According to r²SCAN, Hf3Zr3CuSb2 (P-62m) has a principal EFG component V_zz at the Sb site of 2.55 ×10²¹ V/m², a quadrupole asymmetry parameter for antimony of 0.00, a magnitude of C_Q(Sb) of 33.4 MHz and a highest NQR transition frequency for Sb of 10.0 MHz.
According to r²SCAN and r²SCAN+rVV10, SiSeS (C2/m) has a high-frequency dielectric constant ε_∞ of 4.34, a phonon contribution to the static permittivity of 1.18, an optical index n of 2.08, a refractive index anisotropy (Δn) of 0.451, a below-gap reflectance of 0.123 and an α_el of 9.91 Å³ per formula unit.
According to r²SCAN, Hf3Zr3Os4Cd3 intermetallic (No. 107) has a ΔH_f of -0.5 eV/atom.
According to r²SCAN, iron trialuminide (FeAl3) (No. 63) has a calculated bandgap energy of 0.0 eV.
At the r²SCAN+rVV10 level, indium tin chloride (In2Sn3Cl8) (No. 12) shows an energy above the ground-state hull of 108 meV per atom, a cohesive energy (E_coh) of 3.09 eV/atom, a volumetric mass density of 3.57 g/cm^3 and a ΔE_f with SOC of -1.062 eV/atom.
According to r²SCAN, CaRhSn intermetallic (No. 62) has a ΔH_f of -0.7 eV/atom.
According to HSE06, Sn6TeSe2S3 (C2/m) has a calculated bandgap energy of 0.0 eV.
At the HSE06 level, C6H5BKN3 (No. 2) shows a calculated minimum direct energy gap of 5.88 eV and a calculated band gap including spin-orbit coupling of 5.84 eV.
According to HSE06, the F–F complex (F(i)–F(C)) in 4H-silicon carbide (No. 186) has an E_b (energy released on pairing) for Fermi level at the valence band maximum of 3.09 eV, an E_b (energy released on pairing) for Fermi level in the middle of the gap of 4.05 eV, an E_b (energy released on pairing) for Fermi level at the conduction band minimum of 1.80 eV and an E_b (energy released on pairing) for neutral pair from neutral constituents of 5.06 eV.
According to HSE06, a (010)-oriented surface of lithium strontium iron nitride (LiSr2Fe2N3) (No. 15) (terminated by 2 Sr, with N beneath, from the bulk band edges) has an E_vac − E_CBM of 0.3 eV.
According to r²SCAN, nickel iridium antimonide (NiIr3Sb8) (No. 10) has a lightness in the CIE L*a*b* color space of 73, an a* of 1, a CIELAB b* (+ yellow, − blue) of -3 and a chroma (C*_ab) of 3.
According to r²SCAN+rVV10, AlAsBr6 (No. 12) has an average Bader volume of Al of 5.4 Å³, an average Bader volume of As of 17.8 Å³ and an average Bader volume of Br of 38.7 Å³.
When unstrained PtS2 (P-3m1) is measured, the band gap is 0.95 eV. At the r²SCAN+D3(BJ) level, platinum disulfide (PtS2) (No. 186) (lattice fixed to that of SnS2) shows a calculated bandgap energy of 1.3 eV.
According to vdW-DF3-opt2, β-indium monoselenide (No. 194) has a volume of 30 A^3/atom.
According to r²SCAN with hybrid band edges, the 4H-SiC–a-Sc0.5Si0.5O1.07N0.46 interface (remark: a learned potential made the glass; this method failed a lab check: barrier for electrons) has an electron injection barrier of 1.366 eV.
At the LDA level, TiReCo4 intermetallic (No. 216) shows a magnetic moment per atom of 0.4 μ_B/atom.